Simulation summary

DFT (r2SCAN) run on ZnFeMn4N2 in P-6m2, no. 187 finished: mean Bader basin volume (Mn) = 10.5 Å³, mean Bader basin volume (Fe) = 14.6 Å³, mean Bader basin volume (Zn) = 15.6 Å³, mean Bader basin volume (N) = 9.5 Å³
HSEsol run on In10Si2O19 in Cmc21 finished: theoretical least direct gap = 2.53 eV, theoretical band gap with spin-orbit coupling = 2.48 eV, density = 5.64 g/cm³, energy above competing phases = 172 meV/atom
r2SCAN+rVV10 run on PmSrKCl6 in P-31c, no. 163 finished: volume = 32.6 Å³ per atom
DFT (r2SCAN) run on MgAu6Ge in I4/mmm finished: permittivity at 633 nm (ε1) = -12, permittivity at 633 nm (ε2) = 16
r2SCAN+rVV10 run on ordered BaHf0.5Ti0.5Se3 in R-3m, no. 166 finished: states at the Fermi level per eV per atom of its element (Ba 5d) = 0.004, states at the Fermi level per eV per atom of its element (Hf 5d) = 0.025, states at the Fermi level per eV per atom of its element (Ti 3d) = 0.060, states at the Fermi level per eV per atom of its element (Se 4p) = 0.047
r2SCAN+rVV10 run on Nb2PtSe2S4 in C2/m, at 600 K finished: median free path (heat carriers) = 29 nm, median speed (heat carriers) = 2.7 km/s, median lifetime (heat carriers) = 11 ps
HSE06+SOC run on Zn2MgN2 in P-3m1, no. 164, mobile electrons finished: Seebeck coefficient at 600 K (doping 1e+18 per cm³) = -342 μV/K, Seebeck coefficient at 600 K (doping 1e+19 per cm³) = -161 μV/K, Seebeck coefficient at 600 K (doping 1e+20 per cm³) = -51 μV/K
DFT (r2SCAN) run on Sc5Si4 in Pnma finished: elastic constant (C11) = 173 GPa, elastic constant (C12) = 46.1 GPa, elastic constant (C13) = 56.2 GPa, elastic constant (C22) = 173 GPa, elastic constant (C23) = 60.7 GPa, elastic constant (C33) = 173 GPa
HSE06+SOC run on high-temperature monoclinic BiPO4, mobile electrons finished: Seebeck coefficient at 900 K (doping 1e+18 per cm³) = -793 μV/K, Seebeck coefficient at 900 K (doping 1e+19 per cm³) = -594 μV/K, Seebeck coefficient at 900 K (doping 1e+20 per cm³) = -396 μV/K, Seebeck coefficient at 900 K (doping 1e+21 per cm³) = -200 μV/K
DFT (r2SCAN) run on Cu2BeGeS4 in I-42m (remark: signs depend on the cell's orientation) finished: electrons' part of the Pockels coefficient (r41) = -1.13 pm/V, electrons' part of the Pockels coefficient (r63) = -1.27 pm/V
DFT (r2SCAN) run on Ga2In3Mg2 in P-1, no. 2 (remark: metallic, and in good metals electrons carry most of the heat) finished: bulk over shear modulus = 3.02, longitudinal sound speed = 3.54 km/s, transverse sound speed = 1.70 km/s, mean sound speed = 1.91 km/s, Debye temperature = 201 K, minimum lattice thermal conductivity = 0.48 W/(m K)
DFT (r2SCAN) run on InNb in P2_1/m, no. 11 finished: reflectance (450 nm) = 51 %, reflectance (550 nm) = 52 %, reflectance (633 nm) = 53 %, reflectance (650 nm) = 53 %
DFT (r2SCAN) run on Ga3ZnY4 in P4/mmm, no. 123 finished: formation energy = -0.60 eV per atom
hybrid DFT (HSE06) run on Zn2HgTe3 in P3m1, no. 156, +2.4% shear strain between [1-100] and [11-20] finished: lowest optical phonon at the zone centre (negative if imaginary) = 27.52 cm⁻¹
DFT (r2SCAN) run on Sr2MgZn2Sn2P4O16 in P1, no. 1 finished: field gradient Vzz (Mg) = -2.35 ×10²¹ V/m², field gradient's asymmetry (Mg) = 0.84, quadrupole coupling size (Mg) = 11.3 MHz, highest NQR line (Mg) = 3.07 MHz
DFT (r2SCAN) run on Al3PdMg2 in P6_3/mmc, no. 194 finished: quadrupole coupling size (Pd) = 71.9 MHz, highest NQR line (Pd) = 21.6 MHz, field gradient Vzz (Al) = 1.20 ×10²¹ V/m², field gradient's asymmetry (Al) = 0.12, quadrupole coupling size (Al) = 4.24 MHz, highest NQR line (Al) = 1.27 MHz